At the DFT (r2SCAN) level, Fe2MnGa (space group I4/mmm) shows a net magnetic moment μ of 2.26 Bohr magnetons per atom. According to DFT (PBEsol), FeCuAl (space group P4/nmm) (up-down-up-down spin configuration) has a net magnetic moment μ of 0.00 Bohr magnetons per atom. At the DFT (r2SCAN) level, Na4Ag3BaF12 (space group Im-3) shows a net magnetic moment μ of 0.15 Bohr magnetons per atom. According to DFT (r2SCAN), CuGa3As2Te2 (space group P-4m2) has a net magnetic moment μ of 0.00 Bohr magnetons per atom. According to DFT (r2SCAN), Mg2NiAu (space group P4/mmm) has a net magnetic moment μ of 0.00 Bohr magnetons per atom. At the DFT (r2SCAN) level, Sr3P2 (space group Pnma) shows a net magnetic moment μ of 0.00 Bohr magnetons per atom. According to DFT (r2SCAN), Ca2YNbO6 (space group P21/c) has a net magnetic moment μ of 0.00 Bohr magnetons per atom. According to r2SCAN+rVV10, GaS2 (space group C222) has a net magnetic moment μ of 0.00 Bohr magnetons per atom.